Calculated properties

| Compound | Symmetry | Functional | Result |
|---|---|---|---|
| lithium strontium iridium oxide LiSr3IrO6 | C2/c | DFT (r2SCAN) | Ir a-axis RMS displacement at 298 K 0.060 Å; u_rms(Ir) along b at 298 K 0.057 Å; root mean square atomic displacement (Ir, ∥ c, 298 K) 0.057 Å; O a-axis RMS displacement at 298 K 0.089 Å; u_rms(O) along b at 298 K 0.088 Å; root mean square atomic displacement (O, ∥ c, 298 K) 0.088 Å |
| samarium tin fluoride SmSnF7 | P21/c | DFT (r2SCAN) | F a-axis RMS displacement at 298 K 0.124 Å; u_rms(F) along b at 298 K 0.129 Å; root mean square atomic displacement (F, ∥ c, 298 K) 0.124 Å |
| BaZn(BO3)F | P-6 | DFT (r2SCAN) | root mean square atomic displacement (O, ∥ c, 298 K) 0.144 Å; O RMS displacement ⊥ c at 298 K 0.084 Å; root mean square atomic displacement (F, ∥ c, 298 K) 0.093 Å; F RMS displacement ⊥ c at 298 K 0.184 Å |
| LiBaPO4 | P31c | DFT (r2SCAN) | root mean square atomic displacement (O, ∥ c, 298 K) 0.128 Å; O RMS displacement ⊥ c at 298 K 0.118 Å |
| durangite (NaAl(AsO4)F) | - | DFT (r2SCAN) | Na a-axis RMS displacement at 298 K 0.113 Å; u_rms(Na) along b at 298 K 0.084 Å; root mean square atomic displacement (Na, ∥ c, 298 K) 0.154 Å; Al a-axis RMS displacement at 298 K 0.067 Å; u_rms(Al) along b at 298 K 0.063 Å; root mean square atomic displacement (Al, ∥ c, 298 K) 0.063 Å |
| Ba2CaPd3O6 | Fmmm | DFT (r2SCAN) | Pd a-axis RMS displacement at 298 K 0.079 Å; u_rms(Pd) along b at 298 K 0.098 Å; root mean square atomic displacement (Pd, ∥ c, 298 K) 0.079 Å; O a-axis RMS displacement at 298 K 0.100 Å; u_rms(O) along b at 298 K 0.108 Å; root mean square atomic displacement (O, ∥ c, 298 K) 0.101 Å |
| ordered CuAlSe0.5S1.5 | C2 | DFT (r2SCAN) | Se a-axis RMS displacement at 298 K 0.094 Å; u_rms(Se) along b at 298 K 0.086 Å; root mean square atomic displacement (Se, ∥ c, 298 K) 0.090 Å; S a-axis RMS displacement at 298 K 0.088 Å; u_rms(S) along b at 298 K 0.089 Å; root mean square atomic displacement (S, ∥ c, 298 K) 0.089 Å |
| Mg(ClO3)2·2H2O | P21/c | r²SCAN+rVV10 | Mg a-axis RMS displacement at 298 K 0.121 Å; u_rms(Mg) along b at 298 K 0.123 Å; root mean square atomic displacement (Mg, ∥ c, 298 K) 0.106 Å; H a-axis RMS displacement at 298 K 0.202 Å; u_rms(H) along b at 298 K 0.202 Å; root mean square atomic displacement (H, ∥ c, 298 K) 0.204 Å |
| Zr8C4O | P-4m2 | DFT (r2SCAN) | root mean square atomic displacement (Zr, ∥ c, 298 K) 0.057 Å; Zr RMS displacement ⊥ c at 298 K 0.064 Å; root mean square atomic displacement (C, ∥ c, 298 K) 0.067 Å; C RMS displacement ⊥ c at 298 K 0.066 Å; root mean square atomic displacement (O, ∥ c, 298 K) 0.083 Å; O RMS displacement ⊥ c at 298 K 0.069 Å |
| melilite-type Sr2ZnGe2O7 | - | DFT (r2SCAN) | root mean square atomic displacement (O, ∥ c, 298 K) 0.092 Å; O RMS displacement ⊥ c at 298 K 0.118 Å |
| Mn2(PO4)Cl | Pna21 | r²SCAN+U | O a-axis RMS displacement at 298 K 0.111 Å; u_rms(O) along b at 298 K 0.116 Å; root mean square atomic displacement (O, ∥ c, 298 K) 0.095 Å; Cl a-axis RMS displacement at 298 K 0.114 Å; u_rms(Cl) along b at 298 K 0.113 Å; root mean square atomic displacement (Cl, ∥ c, 298 K) 0.149 Å |
| Zn2Sn2SbP3 | C2 | r²SCAN+rVV10 | Sb a-axis RMS displacement at 298 K 0.095 Å; u_rms(Sb) along b at 298 K 0.095 Å; root mean square atomic displacement (Sb, ∥ c, 298 K) 0.097 Å; P a-axis RMS displacement at 298 K 0.093 Å; u_rms(P) along b at 298 K 0.094 Å; root mean square atomic displacement (P, ∥ c, 298 K) 0.094 Å |